Computed values

| crystal | symmetry | system | theory | result |
|---|---|---|---|---|
| SrCa4O5 | C2/m, monoclinic | +1.6% biaxial strain in (001), no Poisson relaxation | r²SCAN | lowest q = 0 optical phonon frequency ν_opt (minus sign if imaginary) 127.1 cm⁻¹; average electronic part of the relative permittivity 3.515; polarization-averaged long-wavelength refractive index 1.875 |
| SiSn | P63mc | +3% biaxial strain in the (0001) plane | GGA-PBEsol | lowest q = 0 optical phonon frequency ν_opt (minus sign if imaginary) 46.90 cm⁻¹ |